Computed values

A (103) slab of Ag₃Au₂ (space group I4/mmm) was studied in r2SCAN+rVV10, where its surface energy per unit area equals 1.31 J/m². Within DFT (r2SCAN), the (111) surface of TiAg7 (space group Fm-3m) is found to have a surface energy per unit area of 0.95 J/m². The (0001) surface of LuSbTe3 (space group R-3m) was studied in r2SCAN+rVV10, where its surface energy per unit area equals 0.15 J/m². Within r2SCAN+rVV10, a (100) slab of BaCdSe₂ (space group Pnma) is found to have a surface energy per unit area of 0.64 J/m².